DFT results

We ran r2SCAN+rVV10 on MnSr4P4 [P4_2/nmc] and found that its shear modulus of elasticity is 27.1 GPa, its Young's modulus of elasticity is 69.1 GPa, its Poisson's ratio (μ) is 0.28, its density ρ is 3.64 g/cm3, its bulk modulus is 51.2 GPa and its universal anisotropy index A^U is 0.29.